Simulation summary

According to PBE+D3(BJ), platinum(IV) sulfide (P3̄m1) has a unit cell volume (3 atoms) of 51.74 Å³ and a volume per atom of 17.25 Å³.
At the PET-OMAD-S (machine-learned potential) level, Mg₂Zn₂Se₃Te (R3m) shows a unit cell volume (hexagonal axes) of 615.8 Å³, a number of formula units Z of 3 and a volume per atom of 25.66 Å³.
At the LDA level, ordered ZnS₀.₇₅Te₀.₂₅ (R3m) shows a unit cell volume (hexagonal axes) of 506.5 Å³ and a number of atoms in the cell of 24.
According to r²SCAN, Sr₃Mg₆Si₅ (P6₃/m) has a unit cell volume of 655.8 Å³ and a number of atoms in the cell of 28.
According to HSE06+D3(BJ), NbTiMoS₆ (P3m1) has a unit cell volume of 156.5 Å³, a number of atoms in the cell of 9 and a volume per atom of 17.39 Å³.
According to r²SCAN+U, Ni3SiO5 (Pnma) has a unit cell volume of 373.0 Å³, a number of atoms in the cell of 36 and a volume per atom of 10.36 Å³.
According to r²SCAN, Li₄TiSnO₆ (C2) has a unit cell volume of 225.6 Å³ and a number of atoms in the cell of 24.
According to r²SCAN, Ta₂WB₂ (P4/mbm) has a unit cell volume of 121.6 Å³ and a number of atoms in the cell of 10.
At the PET-MAD-S 1.6 (machine-learned potential) level, TiNb2TaSi4 (Pmm2) shows a unit cell volume (Z = 1) of 125.0 Å³ and a volume per atom of 15.63 Å³.
At the PBE+U level, CsMn2F6 (Imma) shows a unit cell volume (Z = 4) of 632.2 Å³.
At the GGA-PBEsol level, ordered AlAs₀.₅Sb₀.₅ (P4̄m2) shows a unit cell volume (4 atoms) of 103.6 Å³.
At the r²SCAN+D4 level, Li₄H₁₆As₃PC₄O₁₂ (P1) (remark: doubtful: the cell isn't fully relaxed) shows a unit cell volume of 410.7 Å³ and a number of formula units Z of 1.
According to r²SCAN, ordered YSc₀.₅In₀.₅N₂ (Pmm2) has a unit cell volume of 214.6 Å³ and a number of atoms in the cell of 16.
At the rSCAN level, gamma-phosphorus(V) nitride shows a unit cell volume (Z = 2) of 148.2 Å³.
At the r²SCAN+rVV10 level, CuNb3Se6 (P-62m) shows a unit cell volume of 211.4 Å³ and a number of formula units Z of 1.
At the HSE12s level, V₃Ag (Cmmm) (remark: doubtful: it relaxed to a cell whose proportions differ from the given one's by over 8%) shows a unit cell volume of 112.7 Å³, a number of atoms in the cell of 8 and a volume per atom of 14.09 Å³.
According to r²SCAN, CoOs₂Au₂Al₄ (Cmcm) has a unit cell volume (36 atoms) of 502.2 Å³.
At the PET-MAD-S 1.6 (machine-learned potential) level, CdSnF6 (P312) shows a unit cell volume (Z = 1) of 117.0 Å³.
According to r²SCAN, KTbPdO₃ (C2/m) has a unit cell volume (24 atoms) of 356.6 Å³ and a volume per atom of 14.86 Å³.
At the r²SCAN+rVV10 level, Rb₂BiSbTe₄ (R3̄m) shows a unit cell volume (hexagonal axes, Z = 3) of 901.2 Å³.
At the HSE06 level, Ga₄NAs₃ (Amm2) shows a unit cell volume of 315.3 Å³, a number of formula units Z of 2 and a volume per atom of 19.70 Å³.
According to r²SCAN, Ni₂InS₃ (Pc) has a unit cell volume of 461.5 Å³ and a number of atoms in the cell of 24.
According to r²SCAN, LaSn4Te2 (P-3m1) has a unit cell volume of 541.5 Å³, a number of formula units Z of 2 and a volume per atom of 38.68 Å³.
According to PET-OMat-S (machine-learned potential), K₃NbSe₄ (R3c) has a unit cell volume (hexagonal axes) of 1630 Å³ and a number of formula units Z of 6.